Calculations on YIn(AsO4)2 (space group I-4m2) with r²SCAN with spin–orbit coupling yield a hole-band spin splitting of 0.00 meV and a conduction-electron spin splitting of 0.00 meV.
With r²SCAN with spin–orbit coupling, we obtain for BaGeS2 (space group Pmc21) a hole-band spin splitting of 7 meV, a conduction-electron spin splitting of 4 meV and a conduction-band spin-splitting coefficient α of 0.14 eV Å.